First-principles data

Calculations on intermetallic CaMg₈Cu₄ [I4/mmm] with DFT-r2SCAN yield a CIE 1976 lightness of 89, an a* value of 1, a yellowness (b*) of 6 and a CIELAB chroma C* of 6.